DFT-r2SCAN run on HfFeP in Pnma, (101) surface, ending in HfP over Hf finished: local magnetic moment of the topmost Fe atoms = 2.38 μB
DFT-r2SCAN run on ZrIr₃B₄ in #176 finished: average on-site harmonic force constant for zirconium = 232 N/m, average on-site harmonic force constant for iridium = 272 N/m, average on-site harmonic force constant for boron = 170 N/m
DFT-r2SCAN run on Ca₂LaPd₄Ga₂ in #12 finished: calcium 3d density of states at the Fermi energy per eV per calcium atom = 0.28, lanthanum 5d density of states at the Fermi energy per eV per lanthanum atom = 0.73, lanthanum 4f density of states at the Fermi energy per eV per lanthanum atom = 0.097, palladium 4d density of states at the Fermi energy per eV per palladium atom = 0.17, gallium 4s density of states at the Fermi energy per eV per gallium atom = 0.049, gallium 4p density of states at the Fermi energy per eV per gallium atom = 0.72
DFT-r2SCAN run on Fe2Pd9In in P4/mmm finished: number of 5p electrons per indium atom in filled states = 2.0, E_F-referenced center of mass of the occupied In 5p partial DOS = -3.73 eV